First-principles data

* MnFeNb4O12 [P21]: r2SCAN+U elastic constant C<sub>44</sub> 60.7 GPa, elastic constant C<sub>55</sub> 69.9 GPa, elastic constant C<sub>66</sub> 56.6 GPa, elastic constant C<sub>15</sub> 1.5 GPa, elastic constant C<sub>25</sub> 1.0 GPa, elastic constant C<sub>35</sub> 0.6 GPa
* tetragonal ZrMn<sub>2</sub>Si<sub>2</sub> [I4/mmm, no. 139]: r2SCAN elastic constant C<sub>11</sub> 239 GPa, elastic constant C<sub>12</sub> 146 GPa, elastic constant C<sub>13</sub> 92.3 GPa, elastic constant C<sub>33</sub> 264 GPa, elastic constant C<sub>44</sub> 114 GPa, elastic constant C<sub>66</sub> 140 GPa
* triclinic CaFeP<sub>2</sub>O<sub>7</sub> [P-1, no. 2]: r2SCAN+U elastic constant C<sub>24</sub> -5.4 GPa, elastic constant C<sub>25</sub> 6.0 GPa, elastic constant C<sub>26</sub> -2.1 GPa, elastic constant C<sub>34</sub> -3.1 GPa, elastic constant C<sub>35</sub> -13.8 GPa, elastic constant C<sub>36</sub> -8.5 GPa
* hexagonal BaAg<sub>6</sub>Al<sub>4</sub> [P-6m2, no. 187]: r2SCAN elastic constant C<sub>11</sub> 114 GPa, elastic constant C<sub>12</sub> 69.2 GPa, elastic constant C<sub>13</sub> 48.7 GPa, elastic constant C<sub>33</sub> 120 GPa, elastic constant C<sub>44</sub> 28.8 GPa
* orthorhombic TiGe [Cmcm, no. 63]: r2SCAN elastic constant C<sub>11</sub> 178 GPa, elastic constant C<sub>12</sub> 87.3 GPa, elastic constant C<sub>13</sub> 105 GPa, elastic constant C<sub>22</sub> 278 GPa, elastic constant C<sub>23</sub> 71.1 GPa, elastic constant C<sub>33</sub> 230 GPa
* monoclinic Y<sub>2</sub>MgMnO<sub>6</sub> [P2<sub>1</sub>/c, no. 14]: r2SCAN+U elastic constant C<sub>44</sub> 127 GPa, elastic constant C<sub>55</sub> 101 GPa, elastic constant C<sub>66</sub> 103 GPa, elastic constant C<sub>15</sub> 0.9 GPa, elastic constant C<sub>25</sub> -5.7 GPa, elastic constant C<sub>35</sub> 7.8 GPa
* rhombohedral Sc<sub>4</sub>Ru<sub>2</sub>PtSn [R-3m, no. 166]: r2SCAN elastic constant C<sub>11</sub> 206 GPa, elastic constant C<sub>12</sub> 107 GPa, elastic constant C<sub>13</sub> 93.1 GPa, elastic constant C<sub>33</sub> 209 GPa, elastic constant C<sub>44</sub> 49.5 GPa, elastic constant C<sub>14</sub> -14.4 GPa
* triclinic Cs<sub>2</sub>RbV<sub>3</sub>F<sub>12</sub> [P-1, no. 2]: r2SCAN+U elastic constant C<sub>44</sub> 22.8 GPa, elastic constant C<sub>55</sub> 19.3 GPa, elastic constant C<sub>66</sub> 21.2 GPa, elastic constant C<sub>14</sub> 0.1 GPa, elastic constant C<sub>15</sub> 1.6 GPa, elastic constant C<sub>16</sub> 3.6 GPa
* triclinic Pd<sub>5</sub>Pt<sub>2</sub>Ag<sub>2</sub> [P-1, no. 2]: r2SCAN elastic constant C<sub>44</sub> 43.4 GPa, elastic constant C<sub>55</sub> 40.5 GPa, elastic constant C<sub>66</sub> 68.9 GPa, elastic constant C<sub>14</sub> 0.6 GPa, elastic constant C<sub>15</sub> 21.7 GPa, elastic constant C<sub>16</sub> 0.4 GPa
* orthorhombic perovskite SrTcO<sub>3</sub> [Pnma, no. 62]: r2SCAN elastic constant C<sub>11</sub> 297 GPa, elastic constant C<sub>12</sub> 107 GPa, elastic constant C<sub>13</sub> 148 GPa, elastic constant C<sub>22</sub> 317 GPa, elastic constant C<sub>23</sub> 137 GPa, elastic constant C<sub>33</sub> 291 GPa
* monoclinic Cs<sub>2</sub>CeSc<sub>2</sub>Se<sub>6</sub> [C2/m, no. 12]: r2SCAN+rVV10 elastic constant C<sub>44</sub> 15.1 GPa, elastic constant C<sub>55</sub> 14.6 GPa, elastic constant C<sub>66</sub> 22.6 GPa, elastic constant C<sub>15</sub> -6.0 GPa, elastic constant C<sub>25</sub> 7.6 GPa, elastic constant C<sub>35</sub> 0.3 GPa
* monoclinic Hf<sub>2</sub>ZrNbN<sub>4</sub> [P2/m, no. 10]: r2SCAN elastic constant C<sub>44</sub> 204 GPa, elastic constant C<sub>55</sub> 203 GPa, elastic constant C<sub>66</sub> 163 GPa, elastic constant C<sub>15</sub> -57.3 GPa, elastic constant C<sub>25</sub> 59.1 GPa, elastic constant C<sub>35</sub> 3.0 GPa